Calculated properties

Mo2ReB3 (space group Cmcm) by PBE → K0 322 GPa
MgCN2 (space group R-3m) by PBEsol → K0 104 GPa